Compound  Symmetry  Theory  Result
NaClF6  C2/m  r2SCAN+rVV10  energy above the convex hull 52 meV/atom; E_coh per atom 2.21 eV per atom; density 2.84 g/cm³
ZrIn3  I4/mmm  r2SCAN meta-GGA  interband ε2 averaged over 800–2500 nm 16
Fe2Ni5Ir  Pbam  r2SCAN meta-GGA  electric field gradient Vzz at Fe 2.16 ×10²¹ V/m²; Fe quadrupolar asymmetry parameter ηQ 0.03
GeVTe3  P-1  r2SCAN+rVV10  Fermi-level DOS including spin-orbit effects 0.23 per eV per atom